First-principles data

Formula & Symmetry & Functional & Result \\
\hline
Gd2Cu2O2SeS & P4mm & r2SCAN & Vzz at the Cu nucleus 1.22 ×10²¹ V/m²; EFG asymmetry (Cu) 0.65; Cu quadrupolar coupling constant CQ (absolute value) 6.48 MHz; highest Cu NQR frequency 3.46 MHz; Vzz at the O nucleus 0.95 ×10²¹ V/m²; EFG asymmetry (O) 0.24 \\
Ba2MgHfS5 & Cmc21 & r2SCAN+rVV10 & Vzz at the Mg nucleus 2.40 ×10²¹ V/m²; EFG asymmetry (Mg) 0.46; Mg quadrupolar coupling constant CQ (absolute value) 11.6 MHz; highest Mg NQR frequency 3.34 MHz; Vzz at the Hf nucleus -20.4 ×10²¹ V/m²; EFG asymmetry (Hf) 0.58 \\
Sc2Mn2Fe15 & R-3m & r2SCAN & Vzz at the Sc nucleus 1.67 ×10²¹ V/m²; EFG asymmetry (Sc) 0.00; Sc quadrupolar coupling constant CQ (absolute value) 8.86 MHz; highest Sc NQR frequency 1.90 MHz; Vzz at the Mn nucleus 6.07 ×10²¹ V/m²; EFG asymmetry (Mn) 0.00 \\
Co11Ce3B4 & P6/mmm & r2SCAN & Vzz at the B nucleus -0.16 ×10²¹ V/m²; EFG asymmetry (B) 0.00; B quadrupolar coupling constant CQ (absolute value) 0.154 MHz; highest B NQR frequency 0.077 MHz \\
Ba6Bi2NS & Fm-3m & r2SCAN+rVV10 & Vzz at the Ba nucleus -26.3 ×10²¹ V/m²; EFG asymmetry (Ba) 0.00; Ba quadrupolar coupling constant CQ (absolute value) 150 MHz; highest Ba NQR frequency 75.1 MHz; Vzz at the Bi nucleus 0.00 ×10²¹ V/m²; Vzz at the N nucleus 0.00 ×10²¹ V/m² \\
Ni15Ti4Sb & P4/mmm & r2SCAN & Vzz at the Sb nucleus 4.14 ×10²¹ V/m²; EFG asymmetry (Sb) 0.00; Sb quadrupolar coupling constant CQ (absolute value) 54.3 MHz; highest Sb NQR frequency 16.3 MHz \\
K5FrI6 & C2/m & r2SCAN+rVV10 & Vzz at the Fr nucleus 1.65 ×10²¹ V/m²; EFG asymmetry (Fr) 0.08 \\
AlHf2Sc2 & Cmcm & r2SCAN & Vzz at the Al nucleus 0.69 ×10²¹ V/m²; EFG asymmetry (Al) 0.21; Al quadrupolar coupling constant CQ (absolute value) 2.45 MHz; highest Al NQR frequency 0.729 MHz \\
AgSc8 & I4/mmm & r2SCAN & Vzz at the Ag nucleus 7.48 ×10²¹ V/m²; EFG asymmetry (Ag) 0.00 \\
BiCaO3 & P21/c & r2SCAN & Vzz at the Ca nucleus -3.44 ×10²¹ V/m²; EFG asymmetry (Ca) 0.66; Ca quadrupolar coupling constant CQ (absolute value) 3.39 MHz; highest Ca NQR frequency 0.693 MHz \\
Al2ScGe2 & P-3m1 & r2SCAN & Vzz at the Sc nucleus -0.53 ×10²¹ V/m²; EFG asymmetry (Sc) 0.00; Sc quadrupolar coupling constant CQ (absolute value) 2.82 MHz; highest Sc NQR frequency 0.605 MHz; Vzz at the Al nucleus -0.11 ×10²¹ V/m²; EFG asymmetry (Al) 0.00 \\
CaPdPt2O6 & Cmmm & r2SCAN & Vzz at the Ca nucleus -5.28 ×10²¹ V/m²; EFG asymmetry (Ca) 0.42; Ca quadrupolar coupling constant CQ (absolute value) 5.20 MHz; highest Ca NQR frequency 1.09 MHz \\
Al2BaSi2 & I4/mmm & r2SCAN & Vzz at the Ba nucleus -0.83 ×10²¹ V/m²; EFG asymmetry (Ba) 0.00; Ba quadrupolar coupling constant CQ (absolute value) 4.76 MHz; highest Ba NQR frequency 2.38 MHz; Vzz at the Al nucleus -0.99 ×10²¹ V/m²; EFG asymmetry (Al) 0.00 \\
MnFe2Sb2P6O24 & R-3 & r2SCAN+U & Vzz at the Sb nucleus 1.74 ×10²¹ V/m²; EFG asymmetry (Sb) 0.00; Sb quadrupolar coupling constant CQ (absolute value) 22.8 MHz; highest Sb NQR frequency 6.85 MHz; Vzz at the P nucleus -3.31 ×10²¹ V/m²; EFG asymmetry (P) 0.56 \\
LaSrI2Br2 & C2/c & r2SCAN+rVV10 & Vzz at the Sr nucleus -1.73 ×10²¹ V/m²; EFG asymmetry (Sr) 0.47; Sr quadrupolar coupling constant CQ (absolute value) 12.8 MHz; highest Sr NQR frequency 2.09 MHz; Vzz at the La nucleus -8.14 ×10²¹ V/m²; EFG asymmetry (La) 0.39 \\
HoPmO2Te & P21/m & r2SCAN & Vzz at the Te nucleus 5.45 ×10²¹ V/m²; EFG asymmetry (Te) 0.63 \\